DFT results

## filled beta-Mn-type Re₂Mo₃C
r2SCAN results
shear modulus: 47 GPa
Young's modulus: 136 GPa

## Bi₂AgSbS₅ (Cmc2₁)
r2SCAN+rVV10 results
shear modulus: 16.2 GPa
Young's modulus: 42.6 GPa
Poisson ratio: 0.32
density: 6.09 g/cm³
hydrostatic bulk modulus: 37.2 GPa
universal anisotropy index: 0.87

## Al₁₀Rh₂Sr (Cmcm)
r2SCAN results
shear modulus: 77.3 GPa
Young's modulus: 188 GPa
Poisson ratio: 0.22
density: 4.35 g/cm³
hydrostatic bulk modulus: 110 GPa
universal anisotropy index: 0.02

## Dy3Cd5 (Cmmm)
r2SCAN results
shear modulus: 28 GPa
Young's modulus: 73 GPa

## Ti3VC2 (Imma)
r2SCAN results
shear modulus: 124 GPa
Young's modulus: 307 GPa

## Ga₂CoMn (I4/mmm)
r2SCAN results
shear modulus: 72.0 GPa
Young's modulus: 182 GPa
Poisson ratio: 0.27
density: 8.04 g/cm³
hydrostatic bulk modulus: 129 GPa
universal anisotropy index: 0.39

## B1 LaP, spin-restricted
r2SCAN results
shear modulus: 47.6 GPa
Young's modulus: 118 GPa

## PaAs₂ (P4/nmm)
r2SCAN+rVV10 results
shear modulus: 65 GPa
Young's modulus: 165 GPa

## NbMnLaCaO₆ (P2₁)
r2SCAN+U results
shear modulus: 65 GPa
Young's modulus: 170 GPa

## LaSrS₂F (P4/nmm)
r2SCAN results
shear modulus: 12.4 GPa
Young's modulus: 34.8 GPa
Poisson ratio: 0.40
density: 4.23 g/cm³
hydrostatic bulk modulus: 58.4 GPa
universal anisotropy index: 27

## Ga₂Ni₃As (Pmn2₁)
r2SCAN results
shear modulus: 58 GPa
Young's modulus: 153 GPa

## Ag₄Sr₃Si₄ (Immm)
r2SCAN results
shear modulus: 32.6 GPa
Young's modulus: 83.6 GPa
Poisson ratio: 0.28
density: 5.34 g/cm³
hydrostatic bulk modulus: 63.0 GPa
universal anisotropy index: 0.17

## Cu₂NiMg (P4/mmm)
r2SCAN results
shear modulus: 63.4 GPa
Young's modulus: 163 GPa
Poisson ratio: 0.29
density: 7.06 g/cm³
hydrostatic bulk modulus: 128 GPa
universal anisotropy index: 1.2

## Ta3CdP2S2 (P-6m2)
r2SCAN results
shear modulus: 41 GPa
Young's modulus: 107 GPa

## Al₂Sr₃O₆ (C2/m)
r2SCAN results
shear modulus: 21 GPa
Young's modulus: 54 GPa

## BaSr₂As₂O₈ (R-3m)
r2SCAN results
shear modulus: 42.0 GPa
Young's modulus: 108 GPa
Poisson ratio: 0.29
density: 5.23 g/cm³
hydrostatic bulk modulus: 85.5 GPa
universal anisotropy index: 0.33

## AlSr₃Sb₃ (Cmce)
r2SCAN+rVV10 results
shear modulus: 21 GPa
Young's modulus: 54 GPa

## Pd₈As (Cmmm)
r2SCAN results
shear modulus: 53 GPa
Young's modulus: 144 GPa

## Sc₂Ag₂Sr₃O₅S₂ (I4/mmm)
r2SCAN results
shear modulus: 48.5 GPa
Young's modulus: 124 GPa
Poisson ratio: 0.28
density: 5.16 g/cm³
hydrostatic bulk modulus: 89.2 GPa
universal anisotropy index: 0.39

## MoNd₂C₂ (P4₂/mnm)
r2SCAN results
shear modulus: 68.8 GPa
Young's modulus: 175 GPa
Poisson ratio: 0.27
density: 7.70 g/cm³
hydrostatic bulk modulus: 129 GPa
universal anisotropy index: 0.13

## PdNi₂Si₂ (P4/mbm)
r2SCAN results
shear modulus: 73.6 GPa
Young's modulus: 197 GPa
Poisson ratio: 0.34
density: 7.82 g/cm³
hydrostatic bulk modulus: 202 GPa
universal anisotropy index: 0.26

## Ni₄Ca₃B₄N₃ (I4/mmm)
r2SCAN results
shear modulus: 83.6 GPa
Young's modulus: 212 GPa
Poisson ratio: 0.27
density: 4.69 g/cm³
hydrostatic bulk modulus: 152 GPa
universal anisotropy index: 0.52

## Zn₃Rh₂ (P4/m)
r2SCAN results
shear modulus: 68 GPa
Young's modulus: 180 GPa

## Dy3Ni7B2 (P63/mmc)
r2SCAN results
shear modulus: 75.1 GPa
Young's modulus: 193 GPa
Poisson ratio: 0.29
density: 9.83 g/cm³
hydrostatic bulk modulus: 151 GPa
universal anisotropy index: 0.04